{"formula": "Rb₂ThAs₂O₈", "sg": "P2₁/c", "xc": "HSE06", "calculated band gap [eV]": 6.16}